First-principles data

At the r2SCAN meta-GGA level, orthorhombic Zr₃RhC (Cmcm) shows an energy of formation of -0.8 eV per atom.
At the HSE06 hybrid DFT level, Co2As2O5 (P-1) shows a calculated least direct gap of 3.87 eV.
At the r2SCAN meta-GGA level, a random alloy of Y0.75Gd1.25O3 (Ia-3) shows a mixing energy of 2.2 meV/atom, an interaction parameter of 0.024 eV per shared site, a density of 6.70 g/cm³ and a volume above Vegard's law of 0.0 %.
At the r2SCAN meta-GGA level, Sm2MgIrO6 (P21/c) (remark: may be too low, without LO-TO splitting) shows a highest phonon frequency of 690 cm-1.